As6 Ca5 Ga2 in Pbam, no. 55 was studied in derived from HSE06 and from an estimate of the branch point (r2SCAN), where its shifted charge neutrality level (CNL) above the VBM equals 0.166 eV.